First-principles data

Task: estimate the r2SCAN result for Zr6FeAg2 (P-62m).
Answer: nearest neighbours (Zr–Fe) 2.54 Å and nearest neighbours (Zr–Ag) 2.98 Å

Task: estimate the r²SCAN+U result for Bi<sub>2</sub>MnPdO<sub>6</sub> (R3).
Answer: elastic constant (C11) 196 GPa, elastic constant (C12) 120 GPa, elastic constant (C13) 66.9 GPa, elastic constant (C33) 131 GPa, elastic constant (C44) 53.0 GPa and elastic constant (C14) 4.0 GPa

Task: estimate the r2SCAN result for Sr3In3Al2 (Cmcm).
Answer: nearest neighbours (In–Al) 2.85 Å and nearest neighbours (Sr–In) 3.41 Å

Q: What does r2SCAN give for trirutile Li<sub>2</sub>GeF<sub>6</sub>?
A: The elastic constant (C11) is 97.4 GPa, the elastic constant (C12) is 51.7 GPa, the elastic constant (C13) is 28.7 GPa, the elastic constant (C33) is 118 GPa, the elastic constant (C44) is 33.5 GPa and the elastic constant (C66) is 46.3 GPa.

Q: What does r2SCAN give for Cr<sub>2</sub>Te<sub>3</sub> (P-31c)?
A: The plasma frequency is 1.69 eV, the rms Fermi velocity is 3.41 ×10⁵ m/s, the resistivity times mean free path is 66.6 ×10⁻¹⁶ Ω m², the lowest plasma frequency is 1.54 eV, the highest plasma frequency is 1.95 eV and the resistivity times mean free path along best axis is 54.8 ×10⁻¹⁶ Ω m².

Q: What does r2SCAN give for Ga<sub>3</sub>Al<sub>2</sub>P<sub>2</sub>Sb<sub>3</sub> (R3m)?
A: The electron effective mass is 0.19 m_e.

Task: estimate the r²SCAN+rVV10 with HSE06 band edges result for Al on Sb's site in stibnite Sb2S3 (Pnma) (site 4c at 0.35 0.25 0.96, in the growth that favours it most) (remark: further charges may be stable).
Answer: formation energy with Fermi level at valence band top (charge 0) 0.68 eV and formation energy with Fermi level at valence band top (charge -2) 3.73 eV

Task: estimate the r2SCAN result for TiAgAl2 (P4mm).
Answer: lowest optical phonon at the zone centre (negative if imaginary) 113.4 cm⁻¹

Q: What does r²SCAN+rVV10 and r²SCAN give for BaAg<sub>2</sub>SnSeS<sub>3</sub> (P1)?
A: The largest shear thickness coupling k2 is 1.4 %, the largest clamped film e31f is 0.26 C/m² and the largest harvesting figure is 0.68 GPa.

Task: estimate the r2SCAN result for Na<sub>5</sub>AuO<sub>2</sub>Se (P4/mmm).
Answer: elastic constant (C11) 72.6 GPa, elastic constant (C12) 10.4 GPa, elastic constant (C13) 23.7 GPa, elastic constant (C33) 102 GPa, elastic constant (C44) 9.1 GPa and elastic constant (C66) 17.9 GPa

Q: What does HSE06 give for GdFeCoSi<sub>2</sub> (I-4m2)?
A: The calculated band gap is 0.00 eV.

Q: What does r²SCAN+U give for Mn<sub>3</sub>Sn(PO<sub>4</sub>)<sub>6</sub> (P1)?
A: The bulk modulus is 66 GPa.

Task: estimate the r2SCAN result for Nb<sub>5</sub>Mo<sub>4</sub>Ni (P4/mmm).
Answer: plasma frequency 4.62 eV, rms Fermi velocity 4.17 ×10⁵ m/s, resistivity times mean free path 11.3 ×10⁻¹⁶ Ω m², lowest plasma frequency 3.72 eV, highest plasma frequency 5.01 eV and resistivity times mean free path along best axis 9.53 ×10⁻¹⁶ Ω m²

Q: What does GFN1-xTB (tight binding) give for Cu<sub>2</sub>ZnBr<sub>2</sub>I<sub>2</sub> (P1) (remark: without LO-TO splitting)?
A: The highest zone-center phonon is 189 cm-1.

Q: What does HSE06 give for TlNCl (Immm)?
A: The calculated band gap is 4.05 eV.

Q: What does r2SCAN give for Rb<sub>2</sub>Pt(CN)<sub>4</sub> (Imma)?
A: The strongest infrared line is 2173 cm-1, the strongest infrared line's intensity is 421 km/mol, the total infrared intensity is 1264 km/mol and the highest polar longitudinal frequency is 2182 cm-1.